First-principles data

Task: estimate the r²SCAN result for AuNbV (Cm).
Answer: cell volume V (Z = 4) 195.5 Å³

Q: What does r2SCAN+U give for Cs2KO12Pu3 (R-3m)?
A: The cell volume V (hexagonal axes) is 998.5 Å³, the number of formula units Z is 3 and the volume per atom is 18.49 Å³.

Q: What does optB88-vdW give for Au2Mn (I4/mmm)?
A: The cell volume V (Z = 2) is 102.0 Å³.

Q: What does SevenNet-0+D3(BJ) (machine-learned potential) give for NbO4Sb (C2/c)?
A: The cell volume V (Z = 4) is 311.2 Å³.

Q: What does GGA-PBEsol give for Ti4AlC2 (Cmcm)?
A: The cell volume V (28 atoms) is 362.0 Å³.

Q: What does HSE give for CuScTe2 (P63mc)?
A: The cell volume V (Z = 2) is 213.0 Å³.

Task: estimate the r²SCAN result for Mo2NbTa3W2 (Pmm2).
Answer: cell volume V 133.6 Å³ and number of formula units Z 1

Q: What does GGA-PBE give for Sb (P63/mmc)?
A: The cell volume V (2 atoms) is 60.44 Å³.